HSE06 gives LiPr<sub>2</sub>RuO<sub>6</sub> in P2<sub>1</sub>/c, No. 14 (remark: 4f levels left out) a calculated minimum vertical gap between the valence and conduction bands of 2.56 eV.

HSE06 gives CsAgBaBr4 in P21/m a calculated minimum vertical gap between the valence and conduction bands of 4.20 eV and a calculated band gap with SOC of 4.12 eV.

HSE06 gives Cs2PuB2O7 in C2/c a calculated minimum vertical gap between the valence and conduction bands of 2.98 eV.

r²SCAN+rVV10 gives NaC6O2Br4 in P21/c a calculated minimum vertical gap between the valence and conduction bands of 0.58 eV.

HSE06 gives CeV<sub>4</sub>O<sub>12</sub> in I4<sub>1</sub>/acd, No. 142 a calculated minimum vertical gap between the valence and conduction bands of 3.14 eV.

r2SCAN predicts that BaPuTiO<sub>6</sub> in P-31c, No. 163 has a calculated minimum vertical gap between the valence and conduction bands of 0.68 eV.

HSE06+D3 predicts that B<sub>6</sub>O<sub>7</sub>N<sub>5</sub>H<sub>11</sub> in P2<sub>1</sub>, No. 4 has a calculated minimum vertical gap between the valence and conduction bands of 6.35 eV, a density of 1.74 g/cm^3 and an E<sub>hull</sub> (compound itself excluded from the hull) of 71 meV per atom.

HSE06 predicts that KCdAsCl<sub>6</sub> in P312, No. 149 has a calculated minimum vertical gap between the valence and conduction bands of 4.42 eV, a calculated band gap with SOC of 4.29 eV and a calculated lowest direct bandgap including spin-orbit interaction of 4.32 eV.

r²SCAN+rVV10 predicts that Cs<sub>5</sub>RbIn<sub>2</sub>Bi<sub>2</sub>As<sub>2</sub> in C2/m, No. 12 has a calculated minimum vertical gap between the valence and conduction bands of 0.67 eV.

HSE06 gives SrCa<sub>3</sub>Te<sub>4</sub> in Cmmm, No. 65 a calculated minimum vertical gap between the valence and conduction bands of 2.31 eV, a calculated band gap with SOC of 2.01 eV and a calculated lowest direct bandgap including spin-orbit interaction of 2.01 eV.

r²SCAN+rVV10 predicts that Cd(SeH)Br in C2/m, No. 12 has a calculated minimum vertical gap between the valence and conduction bands of 2.75 eV.

HSE06 gives H-type lanthanum disilicate a calculated minimum vertical gap between the valence and conduction bands of 6.86 eV and a calculated band gap with SOC of 6.82 eV.